Computed values

At the r2SCAN with HSE06 band edges level, an oxygen vacancy defect (Vac_O) in wolframite-type ScTaO₄ [P2/c] (Wyckoff site 4g, x = 0.28, y = 0.39, z = 0.06, growth conditions minimizing the defect's E_form) (remark: further charges may be stable) shows a formation energy with Fermi level in mid gap of 0.19 eV.
According to r2SCAN+rVV10, Li₂GeSe₃ [Cc] has a density of 3.86 g/cm³, an energy above competing phases of 6 meV/atom and a cohesive energy of 3.46 eV/atom.